Calculated properties

When nickel trialuminide [Pmmm] is calculated with BEEF-vdW, the cell volume V (Z = 1) is 56.79 Å³. We ran DFT-r2SCAN on AgMg<sub>2</sub>Sc<sub>3</sub> [P4/mmm] and found that its unit-cell volume (Z = 1) is 132.4 Å³ and its volume per atom is 22.07 Å³. We ran DFT-r2SCAN on tellurium(IV) oxide [Ima2] and found that its cell volume is 405.8 Å³ and its number of formula units Z is 8. When BeMn<sub>2</sub>B<sub>2</sub> [Immm] is calculated with DFT-r2SCAN, the unit cell volume (10 atoms) is 80.10 Å³. We ran r²SCAN+U on OsCrPb<sub>2</sub>O<sub>6</sub> [R-3] and found that its volume of the unit cell (hexagonal axes) is 365.4 Å³, its number of atoms in the cell is 30 and its volume per atom is 12.18 Å³. We ran DFT-r2SCAN on Sr3ScTiO6 [R-3c] and found that its volume of the unit cell (hexagonal axes, 66 atoms) is 909.5 Å³. When Ta<sub>2</sub>Y<sub>2</sub>GeSi [P4mm] is calculated with DFT-r2SCAN, the unit cell volume is 125.5 Å³ and the number of formula units Z is 1. We ran PET-OMat-S (machine-learned potential) on Al<sub>3</sub>Ni<sub>2</sub>Ru<sub>4</sub>Ti<sub>3</sub> [P3m1] and found that its unit cell volume (12 atoms) is 163.8 Å³ and its volume per atom is 13.65 Å³. When Ga<sub>3</sub>AlO<sub>6</sub> [R3] is calculated with GFN1-xTB (tight binding), the unit-cell volume (hexagonal axes) is 309.9 Å³ and the number of formula units Z is 3. When ordered Si<sub>0.0625</sub>Ge<sub>0.9375</sub> [P3m1] is calculated with DFT-PBEsol, the unit cell volume (16 atoms) is 363.8 Å³ and the volume per atom is 22.74 Å³. When C<sub>5</sub>H<sub>13</sub>N<sub>3</sub>O<sub>3</sub> [P-1] is calculated with r²SCAN+rVV10, the volume of the conventional unit cell is 410.9 Å³, the number of formula units Z is 2 and the volume per atom is 8.560 Å³. When Ga<sub>5</sub>CuTi<sub>2</sub> [P4/mmm] is calculated with DFT-r2SCAN, the cell volume V (Z = 1) is 117.8 Å³. We ran PET-OMat-S (machine-learned potential) on Ca<sub>4</sub>GeN<sub>4</sub> [P2<sub>1</sub>/c] and found that its unit cell volume (Z = 4) is 567.9 Å³. We ran DFT-r2SCAN on ZrCoIn [P-62m] and found that its unit cell volume is 159.6 Å³, its number of formula units Z is 3 and its volume per atom is 17.73 Å³. We ran r²SCAN+D3(BJ)-ATM on Cu<sub>2</sub>SrSiS<sub>4</sub> [I-42m] and found that its volume of the conventional unit cell is 310.5 Å³ and its number of atoms in the cell is 16. When Hg<sub>3</sub>Ca<sub>5</sub> [I4/mcm] is calculated with DFT-r2SCAN, the unit-cell volume (Z = 4) is 981.8 Å³.